Formula & Space group & System & Method & Result & expt. \\
\hline
Rb$_3$GdF$_6$ & I4/m, tetragonal & - & r²SCAN & mass per unit volume 4.12 g/cm^3; cohesive energy 4.65 eV/atom & - \\
LaPtGe & I41md & - & r²SCAN & mass per unit volume 9.76 g/cm^3; cohesive energy 5.70 eV/atom; total DOS at the Fermi energy 0.57 per eV per atom & - \\
Sc$_2$Ni & Fddd, orthorhombic & spin-unpolarized & PBE & mass per unit volume 4.32 g/cm^3; cohesive energy 4.66 eV/atom; total DOS at the Fermi energy 1.18 per eV per atom & - \\
SrAuGe$_3$ & I4mm, tetragonal & - & r²SCAN & mass per unit volume 7.69 g/cm^3; cohesive energy 3.78 eV/atom; total DOS at the Fermi energy 0.25 per eV per atom & - \\
BaAc2Cu2O6 & I4/mmm & - & r²SCAN & mass per unit volume 8.36 g/cm^3; cohesive energy 5.56 eV/atom & - \\
Cs2ScCrF6 & Fm-3m & - & r²SCAN+U & mass per unit volume 4.50 g/cm^3; energy relative to competing phases 165 meV atom⁻¹ & - \\
CaSeO$_4$ & I4$_1$/a, tetragonal & - & r²SCAN & mass per unit volume 4.09 g/cm^3; energy relative to competing phases -111 meV atom⁻¹; cohesive energy 4.48 eV/atom & density 3.93 g/cm³ (tetragonal) \\
Y$_2$PPo & R-3m, rhombohedral & - & r²SCAN+rVV10 & mass per unit volume 6.51 g/cm^3; energy relative to competing phases -30 meV atom⁻¹; cohesive energy 5.31 eV/atom; total DOS at the Fermi energy 0.40 per eV per atom & - \\
cubic Re$_3$Li$_2$RbO$_{12}$ & P2$_1$3, No. 198 & nonmagnetic calculation & r²SCAN & mass per unit volume 4.54 g/cm^3; cohesive energy 5.34 eV/atom & - \\
W2MoTe2Se4 & Amm2 & - & r²SCAN+D4 & mass per unit volume 7.62 g/cm^3; energy relative to competing phases 53 meV atom⁻¹ & - \\
COS & R3m & - & r²SCAN & mass per unit volume 1.47 g/cm^3; energy relative to competing phases 145 meV atom⁻¹; cohesive energy 5.01 eV/atom & - \\
LiAg$_3$Mn$_2$O$_6$ & C2/m, monoclinic & - & r²SCAN+U & mass per unit volume 6.53 g/cm^3 & - \\
Bi2MnS4 & C2/m & - & r²SCAN+rVV10 & mass per unit volume 6.11 g/cm^3; energy relative to competing phases -1 meV atom⁻¹; cohesive energy 3.62 eV/atom & - \\
Ca$_2$IrAu & Fm-3m, cubic & - & r²SCAN & mass per unit volume 9.19 g/cm^3; energy relative to competing phases 174 meV atom⁻¹; cohesive energy 4.18 eV/atom; total DOS at the Fermi energy 0.13 per eV per atom & - \\
TlCuTiTe$_3$ & P2$_1$/m, monoclinic & - & r²SCAN & mass per unit volume 6.93 g/cm^3; cohesive energy 3.47 eV/atom & - \\
LuInSe$_2$ & R-3m, rhombohedral & - & r²SCAN+rVV10 & mass per unit volume 6.91 g/cm^3; cohesive energy 4.59 eV/atom & - \\
CuFe(BO3)2 & R-3 & - & r²SCAN+U & mass per unit volume 4.50 g/cm^3; energy relative to competing phases 42 meV atom⁻¹ & - \\
Y3CuO6 & Cmmm & - & r²SCAN+rVV10 & mass per unit volume 5.23 g/cm^3; energy relative to competing phases 52 meV atom⁻¹; cohesive energy 6.52 eV/atom & - \\
Ba$_2$MgCdTe$_4$ & Pmc2$_1$, orthorhombic & - & r²SCAN & mass per unit volume 5.11 g/cm^3; energy relative to competing phases 42 meV atom⁻¹; cohesive energy 3.42 eV/atom & - \\
AgIn$_2$S$_3$Cl & R-3m, rhombohedral & - & r²SCAN+rVV10 & mass per unit volume 4.85 g/cm^3; energy relative to competing phases -14 meV atom⁻¹; cohesive energy 3.51 eV/atom & - \\
K$_2$Au$_2$ZrTe$_4$ & C222, orthorhombic & - & r²SCAN+rVV10 & mass per unit volume 6.19 g/cm^3; energy relative to competing phases 22 meV atom⁻¹; cohesive energy 3.66 eV/atom & - \\
Cr$_3$SbSe$_6$ & R-3, rhombohedral & - & r²SCAN+rVV10 & mass per unit volume 5.39 g/cm^3; cohesive energy 3.68 eV/atom & - \\
Co3V2O9 & P-1 & - & r²SCAN & mass per unit volume 4.32 g/cm^3; energy relative to competing phases 99 meV atom⁻¹; cohesive energy 5.32 eV/atom & - \\
LaCeCu$_2$Sn$_2$ & P-3m1, trigonal & 1/1 superlattice & PBEsol & mass per unit volume 7.700 g/cm^3; nearest-neighbor distance averaged over all atoms 2.820 angstrom; unit cell dimension a 4.523 angstrom; cell length c 7.832 angstrom; average bond length from La to its 12 closest atoms 3.359 angstrom; average bond length from Ce to its 12 closest atoms 3.174 angstrom & - \\
Na2Pb2O3 & C2/m & - & r²SCAN & mass per unit volume 5.57 g/cm^3; energy relative to competing phases 34 meV atom⁻¹; cohesive energy 3.69 eV/atom & - \\
CaMnIrO6 & P312 & - & r²SCAN+U & mass per unit volume 5.77 g/cm^3; energy relative to competing phases -14 meV atom⁻¹ & - \\
CeTaC$_2$ & Pmmn, orthorhombic & - & r²SCAN & mass per unit volume 9.41 g/cm^3; energy relative to competing phases 94 meV atom⁻¹; cohesive energy 7.25 eV/atom; total DOS at the Fermi energy 0.86 per eV per atom & - \\
YPd$_2$Be$_5$ & P-6m2, hexagonal & - & PBEsol & mass per unit volume 6.07 g/cm^3; total DOS at the Fermi energy 0.42 per eV per atom & - \\
Sr$_2$CuFeO$_4$ & P4/mmm, tetragonal & - & r²SCAN+rVV10 & mass per unit volume 5.12 g/cm^3; energy relative to competing phases 63 meV atom⁻¹; cohesive energy 5.25 eV/atom & - \\
ScZr$_2$ICl$_6$ & P312, trigonal & - & r²SCAN+rVV10 & mass per unit volume 3.54 g/cm^3; energy relative to competing phases 52 meV atom⁻¹; cohesive energy 4.58 eV/atom & - \\
Mg2SiS4 & Fd-3m & - & r²SCAN & mass per unit volume 2.59 g/cm^3; energy relative to competing phases 138 meV atom⁻¹; cohesive energy 4.03 eV/atom & - \\
CsLaMn$_4$N$_4$ & P4/mmm, tetragonal & - & r²SCAN & mass per unit volume 6.15 g/cm^3; energy relative to competing phases 190 meV atom⁻¹; cohesive energy 4.21 eV/atom; total DOS at the Fermi energy 0.40 per eV per atom & - \\